Calculated properties

Within r2SCAN, trigonal In₃Cu₂ [P-3m1] is found to have a net moment of 0.00 μB per atom.

tetragonal Ta₂Sm₃N₆ [I4/mmm] was studied in r2SCAN (remark: 4f moments left out), where its net moment equals 0.00 μB per atom.